Calculated properties

Crystal & Space group & Case & Method & Remark & ΔE_sub [eV] \\
\hline
SrB₂PtO₆ & R3̄ & boron-site zinc, substitution level 1/8 & MACE-MPA-0 (machine-learned potential) & - & 4.08 \\
CdPbNa2Cl6 & R3, no. 146 & Ag_Na (site 1 of 2), 1/8 substitution & r2SCAN+SOC & doubtful: it includes the strain energy of another functional's geometry & 2.94 \\
SnTe2 & P6_3mc, no. 186 & S_Te (site 1 of 2), 1/16 substitution & MACE-MPA-0 (machine-learned potential) & doubtful: it includes the strain energy of another functional's geometry & -0.15 \\
TiSc4N4 & I4/m, no. 87 & Zr_Sc, 1/16 substitution & hybrid DFT (HSE06) & doubtful: it includes the strain energy of another functional's geometry & 0.34 \\
Mn2CoGe & F-43m & Si substituting for Ge, 1 in 8 & BEEF-vdW & doubtful: it includes the strain energy of another functional's geometry & -0.64 \\
chalcopyrite AlAgTe2 & - & Ga_Al, 1/8 substitution & hybrid DFT (HSE06) & - & 0.39 \\
Bi2Se3O10 & C2/c & Al substituting for Se (3-fold site), 1 in 6 & DFT (r2SCAN) & doubtful: it includes the strain energy of another functional's geometry & -3.05 \\
Ni6MoHf & P-6m2, no. 187 & Mn_Ni (site 1 of 2), 1/18 substitution & SevenNet-0 (machine-learned potential) & - & 0.60 \\
VMo2ZrS8 & Imm2, no. 44 & Sc_Mo, 1/4 substitution & rVV10 & - & -0.31 \\
eta-carbide-type Cu2Ti4O & - & Fe_Ti (6-fold site), 1/16 substitution & r2SCAN+rVV10 & doubtful: the cells may be in different spin or electronic states, so their differences needn't come from the stated change & 0.79 \\
VRh3Ga2 & P4/mmm & Cd substituting for Ga, 1 in 8 & hybrid DFT (HSE06) & - & 1.66 \\
GaPt3Sr2Si4 & C222, no. 21 & Ge_Si (site 1 of 3), 1/12 substitution & r2SCAN-L & doubtful: it includes the strain energy of another functional's geometry & 0.27 \\